[r2SCAN+rVV10] Li2MgPd3In2 (Pm): unit-cell volume = 129.0 Å³, number of atoms in the cell = 8